At the r2SCAN+rVV10 with HSE06 band edges level, R32 Ni3Se2(10-11) on Cmce P(010) (remark: this method failed a lab check: a barrier's change between two metals on one substrate) shows an E_c − E_F at the interface of 0.371 eV and an E_F − E_v at the interface of 0.0215 eV.
According to DFT-r2SCAN, the orthorhombic PaZrCo (012) surface (Fddd, orthorhombic) (no spin) has a surface formation energy of 1.7 J m⁻².
At the HSEsol level, monoclinic K5AgPb3I12 (Pm, monoclinic) shows a calculated band gap of 3.6 eV.
According to r2SCAN+rVV10, BaSrPdAl (R3m) has an imaginary part of the interband dielectric function at 3 eV of 3.2 and an imaginary part of the interband dielectric function at 5 eV of 2.5.
According to DFT-HSE06, trigonal Hf3V3C2N4 (P3m1, trigonal) has a formation energy per atom of -1.1 eV per atom.
According to DFT (LDA), HfNb2N (P4/nmm) (+3% biaxial strain in the (001) plane) (remark: doubtful: the average over energy may be far from the value at the Fermi level itself, and can even change the other way) has an average DOS within approximately ±0.2 eV of the Fermi level of 0.666 states/eV per atom.
According to DFT-r2SCAN, Co2ZrGe (Fm-3m) has a magnetization M of 0.5 μ_B/atom.
At the r2SCAN + SOC level, holes in CdZn3Se4 (Amm2) shows a maximum power factor per unit relaxation time (PF/τ) for Seebeck magnitudes ≥ 100 μV/K at 300 K of 6.8 ×10¹⁰ W/(m K² s).
According to DFT-r2SCAN, ZrRhIn5 (P4/mmm) has a volume per atom of 22 Å³ per atom.
According to r2SCAN+rVV10, monoclinic MgBi2 (C2/m, monoclinic) has a calculated band gap including spin-orbit coupling of 0.00 eV.
According to DFT-r2SCAN, orthorhombic GdRhIn2 (Cmcm, orthorhombic) has a plasma frequency ω_p of 4.11 eV, a v_F,rms of 5.40 ×10⁵ m/s, a ρ_0 × λ of 16.5 ×10⁻¹⁶ Ω m², a minimum unscreened plasma frequency of 4.06 eV, a maximum Drude plasma frequency of 4.15 eV and a product of bulk resistivity and mean free path (ρ_0λ) along the optimal axis of 15.5 ×10⁻¹⁶ Ω m².
According to r2SCAN+rVV10, monoclinic La6As3TeS2 (C2/m, monoclinic) has a reflectance at 450 nm of 27 %, a reflectance at 550 nm of 27 %, a reflectance at 633 nm of 18 % and a reflectance at 650 nm of 17 %.
At the r2SCAN with HSE06's opening level, amorphous SiO2/predominantly crystalline HfO2 with an oxide layer of 50% barium and 50% thallium at 10.9×10¹⁴ cations/cm² (remark: a learned potential made the glass; this method failed its lab check) shows a calculated bandgap (slab calculation) of 3.372 eV.
At the DFT-r2SCAN level, orthorhombic Pb3CrO6 (Cmc2_1, orthorhombic) shows a r2SCAN E_g w/o SOC of 1.51 eV.
At the DFT-r2SCAN level, orthorhombic Mg14VSn (Amm2, orthorhombic) shows an absolute value of the spin moment μ_S at the V site (SOC included) of 3.00 μB.
According to r2SCAN+U, hexagonal AlHfMo3O8 (P6_3mc, hexagonal) has a formation energy per atom of -2.6 eV per atom.
According to DFT-HSE06, Sr substituting for Ag in orthorhombic AgCu2PS4 (Pmn2_1, orthorhombic) has an E(0/+) - E_VBM of 2.12 eV, an E_CBM - E(0/+) of 0.31 eV, an E(−/0) - E_VBM of 2.20 eV and an E_CBM - E(−/0) of 0.22 eV.
At the HSE06 + SOC level, B2 IrAl (Pm-3m, cubic) shows a σ/τ (undoped, 300 K) of 300 ×10¹⁸ per Ω m s, a σ/τ (undoped, 600 K) of 300 ×10¹⁸ per Ω m s and a σ/τ (undoped, 900 K) of 300 ×10¹⁸ per Ω m s.
According to r2SCAN + SOC, hole-type charge carriers in orthorhombic MgZnSe2 (Pmc2_1, orthorhombic) has a S (300 K, doping 1e+18 cm⁻³) of 553 μV/K, a S (300 K, doping 1e+19 cm⁻³) of 357 μV/K, a S (300 K, doping 1e+20 cm⁻³) of 174 μV/K and a S (300 K, doping 1e+21 cm⁻³) of 52 μV/K.
According to r2SCAN+rVV10, orthorhombic BaCuMnTe3 (Cmcm, orthorhombic) has a total DOS at the Fermi energy calculated with SOC of 0.48 per eV per atom.
At the DFT-r2SCAN level, the tetragonal YPtSi3 (100) surface (I4mm, tetragonal) shows a WF of 4.1 eV.
At the r2SCAN+rVV10 level, the (1-10) surface of Ga2O2NCl5 (P-1) shows a surface formation energy of 0.1 J m⁻².
At the r2SCAN+rVV10 level, monoclinic C8H20AuClN4O2 (C2/c, monoclinic) shows an electric field gradient V_zz at O of -16.0 ×10²¹ V/m², an EFG asymmetry parameter η at the O site of 0.92, an O quadrupolar coupling constant C_Q (absolute value) of 9.90 MHz, an O NQR frequency ν_NQR (highest line) of 2.65 MHz, an electric field gradient V_zz at Cl of 2.70 ×10²¹ V/m² and an EFG asymmetry parameter η at the Cl site of 0.81.
At the r2SCAN+rVV10 level, trigonal CsCaGeTe3 (P-31m, trigonal) shows a formation energy per atom of -1.1 eV per atom.